With r2SCAN meta-GGA, we obtain for the (10-10) surface of PrCuCd in P-62m (ending in Pr over Cu) a surface energy γ of 1.26 J m-2.
With r2SCAN+rVV10, we obtain for the (0001) surface of Cs₃LaThSnS₆ in P6₃22, no. 182 a surface energy γ of 0.48 J m-2.